First-principles data

## CoZr₆Cl₁₅ in #229
r2SCAN shifted to the HSE06 gap results
direct absorption coefficient at 589 nm: 15 per μm
limiting efficiency of a 0.5-micrometre-thick solar cell based on the direct absorption spectrum: 25.1 %

## Ba₂ScVO₆ in #225
r2SCAN shifted to the HSE06 gap results
direct absorption coefficient at 589 nm: 0.00 per μm
limiting efficiency of a 0.5-micrometre-thick solar cell based on the direct absorption spectrum: 4.8 %